| formula | space group | functional | average distance between Br and its 2 nearest neighbours [Å] | average distance between Cl and its 2 nearest neighbours [Å] |
|---|---|---|---|---|
| Na$_4$H$_2$O$_2$BrCl | Pm | DFT-r2SCAN | 2.716 | 2.740 |